First-principles data

Cu2Mg2O3 (P-4m2) by r2SCAN -> conventional cell volume (Z = 11) 768.5 Å³
Nb3Ag (Pm-3n) by r2SCAN+rVV10 -> cell volume V 141.3 Å³, number of formula units Z 2, volume per atom 17.66 Å³